DFT results

Calculations on ZnAs (P1̄) with r2SCAN meta-GGA yield a rms displacement along one axis at 298 K (Zn) of 0.136 Å and a rms displacement along one axis at 298 K (As) of 0.111 Å.

With r2SCAN meta-GGA, we obtain for Ti6C5 (C2/m) a rms displacement along one axis at 298 K (Ti) of 0.051 Å and a rms displacement along one axis at 298 K (C) of 0.058 Å.

Calculations on Mn₃As (Cmcm) with r2SCAN meta-GGA yield a rms displacement along one axis at 298 K (Mn) of 0.095 Å and a rms displacement along one axis at 298 K (As) of 0.081 Å.

With r2SCAN meta-GGA, we obtain for La₂CuS₄ (P2₁/c) a rms displacement along one axis at 298 K (La) of 0.095 Å, a rms displacement along one axis at 298 K (Cu) of 0.156 Å and a rms displacement along one axis at 298 K (S) of 0.108 Å.

Calculations on Fe₃O₂(PO₄)₂ (P2₁/c) with r2SCAN+U yield a rms displacement along one axis at 298 K (Fe) of 0.072 Å, a rms displacement along one axis at 298 K (P) of 0.068 Å and a rms displacement along one axis at 298 K (O) of 0.096 Å.

With r2SCAN meta-GGA, we obtain for CuGeAsSe (R3m) a rms displacement along one axis at 298 K (Cu) of 0.118 Å, a rms displacement along one axis at 298 K (Ge) of 0.092 Å, a rms displacement along one axis at 298 K (As) of 0.090 Å and a rms displacement along one axis at 298 K (Se) of 0.099 Å.

With r2SCAN+rVV10, we obtain for TlTbS₂ (R3̄m) a rms displacement along one axis at 298 K (Tl) of 0.148 Å, a rms displacement along one axis at 298 K (Tb) of 0.088 Å and a rms displacement along one axis at 298 K (S) of 0.094 Å.

With r2SCAN meta-GGA, we obtain for Li₆Sr₃Nb₂O₁₁ (Pmma) a rms displacement along one axis at 298 K (Li) of 0.113 Å, a rms displacement along one axis at 298 K (Sr) of 0.077 Å, a rms displacement along one axis at 298 K (Nb) of 0.063 Å and a rms displacement along one axis at 298 K (O) of 0.086 Å.

Calculations on La₂MgPtO₆ (P2₁/c) with r2SCAN meta-GGA yield a rms displacement along one axis at 298 K (La) of 0.073 Å, a rms displacement along one axis at 298 K (Mg) of 0.070 Å, a rms displacement along one axis at 298 K (Pt) of 0.052 Å and a rms displacement along one axis at 298 K (O) of 0.084 Å.

Calculations on MnSnS3 (Pnma) with r2SCAN+rVV10 yield a rms displacement along one axis at 298 K (Mn) of 0.105 Å, a rms displacement along one axis at 298 K (Sn) of 0.160 Å and a rms displacement along one axis at 298 K (S) of 0.120 Å.

With r2SCAN+U, we obtain for Ni(VO)₂(PO₄)₂·4H₂O (I4/m) a rms displacement along one axis at 298 K (Ni) of 0.101 Å, a rms displacement along one axis at 298 K (V) of 0.071 Å, a rms displacement along one axis at 298 K (H) of 0.175 Å, a rms displacement along one axis at 298 K (P) of 0.074 Å and a rms displacement along one axis at 298 K (O) of 0.107 Å.

With r2SCAN meta-GGA, we obtain for CaMoN3 (C2/m) a rms displacement along one axis at 298 K (Ca) of 0.085 Å, a rms displacement along one axis at 298 K (Mo) of 0.065 Å and a rms displacement along one axis at 298 K (N) of 0.085 Å.

Calculations on LiScO₂ (I4₁/amd) with r2SCAN meta-GGA yield a rms displacement along one axis at 298 K (Li) of 0.150 Å, a rms displacement along one axis at 298 K (Sc) of 0.063 Å and a rms displacement along one axis at 298 K (O) of 0.076 Å.

Calculations on KCo(HCO₂)₃ (C2/c) with r2SCAN+U yield a rms displacement along one axis at 298 K (K) of 0.140 Å, a rms displacement along one axis at 298 K (Co) of 0.107 Å, a rms displacement along one axis at 298 K (H) of 0.237 Å, a rms displacement along one axis at 298 K (C) of 0.129 Å and a rms displacement along one axis at 298 K (O) of 0.142 Å.

With r2SCAN+U, we obtain for Sr3NiScO6 (C2/c) a rms displacement along one axis at 298 K (Sr) of 0.073 Å, a rms displacement along one axis at 298 K (Ni) of 0.060 Å, a rms displacement along one axis at 298 K (Sc) of 0.064 Å and a rms displacement along one axis at 298 K (O) of 0.081 Å.

Calculations on anti-CdI2-type Ti₂O (P3̄m1) with r2SCAN meta-GGA yield a rms displacement along one axis at 298 K (Ti) of 0.058 Å and a rms displacement along one axis at 298 K (O) of 0.065 Å.

Calculations on TaAs (I4₁md) with r2SCAN meta-GGA yield a rms displacement along one axis at 298 K (Ta) of 0.053 Å and a rms displacement along one axis at 298 K (As) of 0.056 Å.

Calculations on Ba₇Fe(BO₃)₆ (R3̄) with r2SCAN+U yield a rms displacement along one axis at 298 K (Ba) of 0.103 Å, a rms displacement along one axis at 298 K (Fe) of 0.083 Å, a rms displacement along one axis at 298 K (B) of 0.092 Å and a rms displacement along one axis at 298 K (O) of 0.110 Å.

With r2SCAN meta-GGA, we obtain for BaGe(AsO4)2 (C2/m) a rms displacement along one axis at 298 K (Ba) of 0.109 Å, a rms displacement along one axis at 298 K (Ge) of 0.071 Å, a rms displacement along one axis at 298 K (As) of 0.071 Å and a rms displacement along one axis at 298 K (O) of 0.100 Å.

Calculations on Hg₃BeS₄ (I4̄2m) with r2SCAN meta-GGA yield a rms displacement along one axis at 298 K (Hg) of 0.166 Å, a rms displacement along one axis at 298 K (Be) of 0.109 Å and a rms displacement along one axis at 298 K (S) of 0.113 Å.

Calculations on Ba₂LaRuO₆ (C2/m) with r2SCAN meta-GGA yield a rms displacement along one axis at 298 K (Ba) of 0.100 Å, a rms displacement along one axis at 298 K (La) of 0.070 Å, a rms displacement along one axis at 298 K (Ru) of 0.059 Å and a rms displacement along one axis at 298 K (O) of 0.115 Å.

Calculations on MgSnTeO₆ (P321) with r2SCAN meta-GGA yield a rms displacement along one axis at 298 K (Mg) of 0.076 Å, a rms displacement along one axis at 298 K (Sn) of 0.058 Å, a rms displacement along one axis at 298 K (Te) of 0.054 Å and a rms displacement along one axis at 298 K (O) of 0.073 Å.

With r2SCAN+U, we obtain for Sr₂FeAlO₆ (P4/mmm) a rms displacement along one axis at 298 K (Sr) of 0.072 Å, a rms displacement along one axis at 298 K (Fe) of 0.053 Å, a rms displacement along one axis at 298 K (Al) of 0.062 Å and a rms displacement along one axis at 298 K (O) of 0.079 Å.

With r2SCAN meta-GGA, we obtain for EuPtGe₃ (I4mm) a rms displacement along one axis at 298 K (Eu) of 0.100 Å, a rms displacement along one axis at 298 K (Pt) of 0.080 Å and a rms displacement along one axis at 298 K (Ge) of 0.092 Å.

With r2SCAN meta-GGA, we obtain for Zr₃NbC₄ (R3̄m) a rms displacement along one axis at 298 K (Zr) of 0.049 Å, a rms displacement along one axis at 298 K (Nb) of 0.059 Å and a rms displacement along one axis at 298 K (C) of 0.060 Å.

With r2SCAN meta-GGA, we obtain for TiSi₂O₆ (C2/c) a rms displacement along one axis at 298 K (Ti) of 0.064 Å, a rms displacement along one axis at 298 K (Si) of 0.065 Å and a rms displacement along one axis at 298 K (O) of 0.085 Å.

Calculations on ordered PtSe₀.₂₅S₀.₇₅ (P4̄m2) with r2SCAN meta-GGA yield a rms displacement along one axis at 298 K (Pt) of 0.072 Å, a rms displacement along one axis at 298 K (Se) of 0.069 Å and a rms displacement along one axis at 298 K (S) of 0.069 Å.

With r2SCAN meta-GGA, we obtain for SrTb2S4 (Pnma) a rms displacement along one axis at 298 K (Sr) of 0.102 Å, a rms displacement along one axis at 298 K (Tb) of 0.086 Å and a rms displacement along one axis at 298 K (S) of 0.093 Å.

Calculations on Ca₂Cu (Pnma) with r2SCAN+rVV10 yield a rms displacement along one axis at 298 K (Ca) of 0.131 Å and a rms displacement along one axis at 298 K (Cu) of 0.128 Å.

Calculations on Li₄NpO₅ (I4/m) with r2SCAN meta-GGA yield a rms displacement along one axis at 298 K (Li) of 0.126 Å, a rms displacement along one axis at 298 K (Np) of 0.058 Å and a rms displacement along one axis at 298 K (O) of 0.088 Å.

Calculations on apatite-type Sr₅V₃O₁₂F with r2SCAN meta-GGA yield a rms displacement along one axis at 298 K (Sr) of 0.095 Å, a rms displacement along one axis at 298 K (V) of 0.078 Å, a rms displacement along one axis at 298 K (O) of 0.119 Å and a rms displacement along one axis at 298 K (F) of 0.145 Å.

Calculations on BaNp(PO₄)₂ (C2/c) with r2SCAN meta-GGA yield a rms displacement along one axis at 298 K (Ba) of 0.111 Å, a rms displacement along one axis at 298 K (Np) of 0.074 Å, a rms displacement along one axis at 298 K (P) of 0.075 Å and a rms displacement along one axis at 298 K (O) of 0.096 Å.